With PBEsol, we obtain for trigonal YScAlN3 [P3m1] an a-axis lattice constant of 3.180 Å, a c-axis lattice parameter of 7.701 Å, a density of 4.996 g/cm³, an average nearest-neighbor distance ⟨dNN⟩ of 2.209 Å, a smallest first-neighbour distance of nitrogen of 2.141 Å and a longest N–neighbour distance in the first coordination sphere of 2.341 Å.